{"formula": "Ni₅Al₂", "sg": "R3̄m", "xc": "PBEsol+DMFT", "electronic specific heat coefficient C_el/T [mJ/(mol K²)]": 13.041}
{"formula": "TiHf₄AlC₂", "sg": "P6̄m2", "xc": "PBEsol+DMFT", "electronic specific heat coefficient C_el/T [mJ/(mol K²)]": 9.264}
{"formula": "Ti₄Ir₂Co₄NiPtAl₄", "sg": "I4̄2m", "case": "ε_[001] = +2%, uniaxial", "xc": "PBEsol+DMFT", "electronic specific heat coefficient C_el/T [mJ/(mol K²)]": 66.78}
{"formula": "LaY₂Co₂B₂P₃", "sg": "I4/mmm", "xc": "PBEsol+DMFT", "electronic specific heat coefficient C_el/T [mJ/(mol K²)]": 8.77}
{"formula": "TaPd", "sg": "P4/nmm", "case": "-1.6% uniaxial strain along [100]", "xc": "PBEsol+DMFT", "electronic specific heat coefficient C_el/T [mJ/(mol K²)]": 2.518}
{"formula": "Ti₂Pt₃", "sg": "Fmmm", "xc": "PBEsol+DMFT", "electronic specific heat coefficient C_el/T [mJ/(mol K²)]": 8.080}
{"formula": "Mn₂Fe₂Ni₃", "sg": "Imm2", "xc": "PBEsol+DMFT", "electronic specific heat coefficient C_el/T [mJ/(mol K²)]": 58.681}
{"formula": "CoN", "sg": "F4̄3m", "case": "(110) in-plane biaxial strain of -2%", "xc": "PBEsol+DMFT", "electronic specific heat coefficient C_el/T [mJ/(mol K²)]": 4.980}